Simulation summary

DFT (PBEsol) gives Mo2Si5 (space group I4/mmm) a unit-cell volume of 186.9 Å³ and a number of atoms in the cell of 14.
DFT (r2SCAN) predicts that Cu2Te3Ti (space group Imm2, No. 44) has a unit cell volume (12 atoms) of 326.2 Å³.
r2SCAN+rVV10 predicts that Cs3Se12Y7 (space group Pnnm, No. 58) has a cell volume of 1380 Å³, a number of formula units Z of 2 and a volume per atom of 31.36 Å³.
HSE06+D3 gives manganese distannide (space group I4/mcm, No. 140) a conventional cell volume of 247.7 Å³, a number of atoms in the cell of 12 and a volume per atom of 20.64 Å³.